formula  space group  case  theory  remark  result
β-SrCN2  -  shear strain of +1.8% between the [11-20] and [0001] directions  HSE06+BSE  -  binding energy of the lowest direct exciton 1.332 eV; refractive index at 589 nm with excitons 1.925
CsRbKAuPb3Sn  P21/m, No. 11  (010) slab  r²SCAN+rVV10  -  surface energy 0.33 J/m²
Ca2TaO3  Immm, No. 71  at a pressure of 8 GPa  r²SCAN  -  volume 11.8 Å³ per atom
Pb2Ca2Sb2Se  I4/mmm, No. 139  -  GGA-PBEsol  doubtful: the gap is so narrow that the bands may be crossed or inverted  calculated band gap 0.07 eV
LiV2O2F  P-3m1, No. 164  -  r²SCAN+U  -  energy of formation -2.14 eV per atom
Nb12ZnAl3  Pmmm  -  r²SCAN  -  mean Bader charge (Nb) 0.12 e; mean Bader charge (Zn) -0.81 e; mean Bader charge (Al) -0.21 e
Sc2MgPd2  Immm, No. 71  -  r²SCAN  -  volume 19.0 Å³ per atom
Rh(001) on Si-ended La2SiO5(010) (X1 oxyorthosilicate structure)  -  -  r²SCAN+rVV10  this method failed a lab check: a work of adhesion's change between two substrates  work of separation 1.13 J/m²; work of adhesion (at most twice the metal's surface energy) 1.13 J/m²; contact angle 129 degrees
Y2Au2ZnHg2  P-1  P-1 order with 75% unlike pairs  r²SCAN  -  bulk modulus 88 GPa
BaNiRhP2  I-4m2  -  r²SCAN  -  elastic constant (C11) 148 GPa; elastic constant (C12) 30.5 GPa; elastic constant (C13) 62.0 GPa; elastic constant (C33) 117 GPa; elastic constant (C44) 35.6 GPa; elastic constant (C66) 12.9 GPa
K6OCl4  R-3c, No. 167  -  r²SCAN+rVV10  -  hole mass (along c) 8.1 m_e
Rb3PbMg2F9  P-3m1, No. 164  -  r²SCAN shifted to the HSE06 gap with spin–orbit coupling  -  refractive index at long wavelengths 1.54; electronic permittivity 2.37; refractive index at 589 nm 1.56; birefringence at long wavelengths 0.004; birefringence at 589 nm 0.003; Abbe number 52
Mn3Sn2  Pnma, No. 62  -  GGA-PBEsol  -  resistivity at 300 K (a) 74 μΩ cm; resistivity at 300 K (b) 200 μΩ cm; resistivity at 300 K (c) 200 μΩ cm
hexagonal Nb2AlC(0001)/orthorhombic AlGaN2(100) [wurtzite (11-20)] stack  -  -  r²SCAN+rVV10  this method failed a lab check: work of separation  work of separation 3.31 J/m²
BSe  R-3m, No. 166  -  r²SCAN+D3(BJ)  -  density 4.610 g/cm³; mean distance to the nearest neighbour 1.885 Å; lattice constant a 3.251 Å; lattice constant c 21.20 Å; mean distance from the Se site to its 3 nearest neighbours 2.090 Å
BAsO3Se  P31  -  r²SCAN+rVV10  -  density 3.37 g/cm³; energy above competing phases 59 meV/atom; cohesive energy 4.99 eV/atom
BeMg3Te4  I-42m  -  GGA-PBEsol  -  hole mass (harmonic mean over directions) 0.378 m_e; shear modulus (Hill average) 15.62 GPa; Young's modulus (Hill average) 41.61 GPa; elastic constant C11 55.12 GPa; elastic constant C12 34.40 GPa
InGaSSe  P3m1, No. 156  -  rVV10  -  volume 26.3 Å³ per atom
Sc3Rh4Ga2  P-3m1, No. 164  -  r²SCAN  -  mean Bader charge (Sc) 1.49 e; mean Bader charge (Rh) -1.17 e; mean Bader charge (Ga) 0.11 e
langasite-type Ca3Al3TaSi2O14  -  holes  HSE06 with spin–orbit coupling  -  highest power factor over relaxation time (300 K) 14 ×10¹⁰ W/(m K² s); highest power factor over relaxation time (600 K) 16 ×10¹⁰ W/(m K² s); highest power factor over relaxation time (900 K) 17 ×10¹⁰ W/(m K² s)
NiRuF5  C2/c, No. 15  -  r²SCAN+U  -  energy above hull 172 meV/atom; density 4.41 g/cm³
diamond-type C(001)/Cu3Au(111) interface  -  -  r²SCAN+rVV10 with HSE06 band edges  -  electron barrier 4.42 eV
Li2CaMnCl6  R3, No. 146  -  r²SCAN+U  -  nearest neighbours (Li–Cl) 2.47 Å; nearest neighbours (Mn–Cl) 2.53 Å; nearest neighbours (Ca–Cl) 2.70 Å
Mg3Pd2Sn  P4/mmm, No. 123  -  r²SCAN  metallic, and in good metals electrons carry most of the heat  bulk over shear modulus 3.62; longitudinal sound speed 4.01 km/s; transverse sound speed 1.80 km/s; mean sound speed 2.03 km/s; Debye temperature 230 K; minimum lattice thermal conductivity 0.61 W/(m K)